DFT results

When selenium (#154) is calculated with r2SCAN+rVV10, the mean atoms-in-molecules (AIM) charge on Se is 0.00 e. When the (110) surface of FeIr2Rh (Pmm2) (4.3 Å film) is calculated with HSE06 (remark: not the ground state), the net magnetic moment μ is 0.95 μ_B/atom. We ran r²SCAN on AuMn4C2As (#187) and found that its bulk modulus B is 165 GPa. We ran r²SCAN on Zr2Sc3CaN6 (#12) and found that its ρλ along the worst axis is 35.7 ×10⁻¹⁶ Ω m². When Al on the Sn site (Al_Sn) in Ruddlesden-Popper strontium orthostannate (#139) is calculated with r2SCAN with HSE06 band edges (remark: further charges may be stable), the number of unpaired electrons (q = 0) is 1 and the number of unpaired electrons (q = -1) is 0.00. We ran r2SCAN with HSE06 band edges on Mg on Li's site in Li2GeF6 (P42/mnm) (in the growth that favours it most) (remark: further charges may be stable) and found that its formation energy in the +1 charge state with the Fermi level at the valence band maximum is -4.80 eV. We ran HSE06 + spin-orbit coupling on an In0.9375Ga0.0625P/Zn0.4375Cd0.5625Se heterostructure (substrate: InP(110)) (remark: this method failed a lab check: barrier for electrons) and found that its conduction-band edge of the second layer above that of the first layer is -0.085 eV. We ran r2SCAN+rVV10 on Ba2MnSe3 (Pnma) and found that its rms displacement of Ba along the a axis at 298 K is 0.108 angstrom, its b-axis RMS displacement of Ba at 298 K is 0.099 angstrom, its r.m.s. amplitude of thermal vibration of Ba along the c-axis at T = 298 K is 0.106 angstrom, its rms displacement of Mn along the a axis at 298 K is 0.105 angstrom, its b-axis RMS displacement of Mn at 298 K is 0.103 angstrom and its r.m.s. amplitude of thermal vibration of Mn along the c-axis at T = 298 K is 0.107 angstrom. We ran r2SCAN+rVV10 with HSE06 band edges on a vacancy on the Cd sublattice (V_Cd) in ZnCd2MgTe4 (#82) (Wyckoff position 2c at (0, 0.5, 0.25)) (remark: further charges may be stable) and found that its (-1/-2) double acceptor level above the valence band is 0.92 eV and its (-1/-2) double acceptor level below the conduction band is 1.22 eV. We ran r²SCAN on ZrY2Sb3 (#139) and found that its density of electronic states g(E) within roughly 0.4 eV on either side of the Fermi level is 0.384 states/eV per atom. When AlInZn3 (#186) is calculated with HSE06, the calculated band gap Eg is 0.00 eV. We ran PBEsol+DMFT on P on the S site (P_S) (3-fold site) in Ag2V3SbS6 (#157) (1 in every 18 substituted) and found that its max. long-lived d moment (PM state) is 0.306 μB and its largest instantaneous d-shell magnetic moment is 1.827 μB.